Simulation summary

Formula & Symmetry & Theory & Unit cell volume (Z = 2) [Å³] \\
\hline
Sc$_5$SnBi$_4$ & I4/m, No. 87 & GGA-PBEsol & 517.9 \\